DFT results

- trigonal TaSn2AlO6 (space group P-31c, no. 163): HSE06 unit cell volume (Z = 2) 350.6 Å³, volume per atom 17.53 Å³
- trigonal Y3Sb2Te (space group P-3m1, no. 164): MACE-MPA-0 (machine-learned potential) cell volume V (Z = 1) 179.4 Å³
- trigonal PbNiTeO6 (space group P312, no. 149): GGA-PBEsol unit cell volume 117.7 Å³, number of formula units Z 1
- rhombohedral Am3Mn2Sb3O14 (space group R-3m, no. 166): r²SCAN+U unit cell volume (hexagonal axes) 852.7 Å³, number of formula units Z 3, volume per atom 12.92 Å³
- cubic Ag3AsO4 (silver arsenate) (space group P-43n, no. 218): PET-MAD-S 1.6 (machine-learned potential) unit cell volume 232.3 Å³, number of atoms in the cell 16
- indium monotelluride-II: rVV10 cell volume V (Z = 4) 252.8 Å³
- orthorhombic FeRh (iron rhodium) (space group Pmma, no. 51): GGA-PBEsol (remark: not the ground state) unit-cell volume 48.48 Å³, number of atoms in the cell 4
- trigonal ordered Hg0.25Zn0.75S (space group P3m1, no. 156): PBEsol+U conventional cell volume 159.9 Å³, number of atoms in the cell 8
- hexagonal Al2C (space group P63/mmc, no. 194): PET-MAD-S 1.6 (machine-learned potential) volume of the unit cell (6 atoms) 80.79 Å³, volume per atom 13.46 Å³
- monoclinic TaLaBa2O6 (space group C2/m, no. 12): SevenNet-l3i5 (machine-learned potential) unit cell volume (20 atoms) 331.8 Å³
- ScInCdSe3 (space group Cmcm): r²SCAN (remark: doubtful: this method may have relaxed the cell to another structure than the given one) volume of the conventional unit cell 634.9 Å³, number of atoms in the cell 24, volume per atom 26.45 Å³
- tetragonal In4Hf3 (space group P4/mbm, no. 127): r²SCAN unit cell volume (Z = 2) 325.1 Å³, volume per atom 23.22 Å³
- monoclinic GaInAs2 (space group C2, no. 5): MACE-MPA-0 (machine-learned potential) volume of the conventional unit cell 640.6 Å³, number of formula units Z 6, volume per atom 26.69 Å³
- orthorhombic Sr2Si5N8 (space group Pmn21, no. 31): optB86b-vdW unit cell volume (30 atoms) 366.9 Å³
- monoclinic Sn4Cs2Cl5Br5 (space group Cm, no. 8): GGA-PBEsol volume of the conventional unit cell 986.5 Å³, number of formula units Z 2
- PtCuPS2 (space group Cmc21): HISS cell volume V (20 atoms) 327.7 Å³
- tetragonal BeAgP (space group P4/nmm, no. 129): GGA-PBE cell volume (6 atoms) 87.89 Å³, volume per atom 14.65 Å³
- orthorhombic Mo2WZrS8 (space group Pmm2, no. 25): GFN1-xTB (tight binding) (remark: doubtful: it relaxed to a cell whose proportions differ from the given one's by over 8%) cell volume 220.7 Å³, number of atoms in the cell 12
- tetragonal Be3Ni4Co4Mn2Ba2Si3As4 (space group I4/mmm, no. 139): r²SCAN unit cell volume 643.7 Å³, number of formula units Z 2
- AlB2-type scandium diboride: HSE06 volume of the conventional unit cell 29.88 Å³, number of atoms in the cell 3
- rhombohedral Hg2SSe (space group R-3m, no. 166): LDA volume of the unit cell (hexagonal axes) 252.1 Å³, number of formula units Z 3
- rhombohedral B2PSb (space group R3m, no. 160): r²SCAN cell volume V (hexagonal axes, 24 atoms) 356.1 Å³
- wurtzite cadmium telluride (space group P63mc, no. 186): GGA-PBEsol cell volume V (Z = 2) 136.7 Å³
- orthorhombic GeC3 (space group Imm2, no. 44): vdW-DF unit-cell volume 147.3 Å³, number of formula units Z 4
- cubic AlMn2Ta (space group Fm-3m, no. 225): GGA-PBEsol unit cell volume 207.9 Å³, number of formula units Z 4
- NaScO2 (space group P63/mmc): r²SCAN unit cell volume (8 atoms) 93.93 Å³
- hexagonal RhLi (space group P-6m2, no. 187): r²SCAN cell volume (Z = 1) 26.15 Å³
- Ti2WMo2Mn6In (space group Immm): r²SCAN volume of the unit cell 361.2 Å³, number of formula units Z 2
- rhombohedral Ba2AsBr (space group R-3m, no. 166): r²SCAN+rVV10 cell volume V (hexagonal axes, Z = 3) 456.6 Å³, volume per atom 38.05 Å³
- Rb2CeBr4F2 (space group C2/m): r²SCAN+rVV10 unit cell volume 536.0 Å³, number of atoms in the cell 18, volume per atom 29.78 Å³
- CdMgSSe (space group P3m1): HSE06 unit cell volume 310.4 Å³, number of atoms in the cell 12
- cubic Os4Pr3Ge13 (space group Pm-3n, no. 223): r²SCAN unit cell volume (40 atoms) 766.4 Å³, volume per atom 19.16 Å³